Simulation summary

TiNb4B6 (space group Cmmm) was studied in DFT (r2SCAN), where its Ti 3d electron count per atom (filled states) equals 2.8, its occupied Ti 3d band centre relative to EF equals -3.06 eV, its Nb 4d electron count per atom (filled states) equals 4.1, its occupied Nb 4d band centre relative to EF equals -3.14 eV, its B 2p electron count per atom (filled states) equals 2.5 and its occupied B 2p band centre relative to EF equals -4.65 eV. CaLa5Sn3 (space group P6_3/mcm) was studied in DFT (r2SCAN), where its La 5d electron count per atom (filled states) equals 2.3, its occupied La 5d band centre relative to EF equals -1.57 eV, its La 4f electron count per atom (filled states) equals 0.1, its occupied La 4f band centre relative to EF equals -1.13 eV, its Sn 5s electron count per atom (filled states) equals 1.4 and its occupied Sn 5s band centre relative to EF equals -7.16 eV. Within DFT (r2SCAN), NaV5Se8 (space group Cm) is found to have a V 3d electron count per atom (filled states) of 3.7, an occupied V 3d band center relative to the valence band maximum of -1.89 eV, a Se 4p electron count per atom (filled states) of 4.7 and an occupied Se 4p band center relative to the valence band maximum of -3.24 eV. Within DFT (r2SCAN), V2NiGe (space group P21/m) is found to have a Ge 4p electron count per atom (filled states) of 3.3 and an occupied Ge 4p band centre relative to EF of -4.06 eV. Mg14ZnGa (space group Amm2) was studied in DFT (r2SCAN), where its Zn 3d electron count per atom (filled states) equals 10, its occupied Zn 3d band centre relative to EF equals -7.46 eV, its Ga 4s electron count per atom (filled states) equals 1.8, its occupied Ga 4s band centre relative to EF equals -6.11 eV, its Ga 4p electron count per atom (filled states) equals 3.6 and its occupied Ga 4p band centre relative to EF equals -2.72 eV. MgSbAsO6 (space group P-31c) was studied in DFT (r2SCAN), where its Sb 5s electron count per atom (filled states) equals 0.7, its occupied Sb 5s band center relative to the valence band maximum equals -7.87 eV, its Sb 5p electron count per atom (filled states) equals 1.1, its occupied Sb 5p band center relative to the valence band maximum equals -4.52 eV, its As 4s electron count per atom (filled states) equals 0.7 and its occupied As 4s band center relative to the valence band maximum equals -9.35 eV. NiPtSn2 (space group P-3m1) was studied in DFT (r2SCAN), where its Sn 5p electron count per atom (filled states) equals 2.6 and its occupied Sn 5p band centre relative to EF equals -3.60 eV. ScIr4B4 (space group P42/nmc) was studied in DFT (r2SCAN), where its Sc 3d electron count per atom (filled states) equals 1.7, its occupied Sc 3d band centre relative to EF equals -2.88 eV, its Ir 5d electron count per atom (filled states) equals 7.8, its occupied Ir 5d band centre relative to EF equals -4.16 eV, its B 2p electron count per atom (filled states) equals 2.6 and its occupied B 2p band centre relative to EF equals -5.66 eV.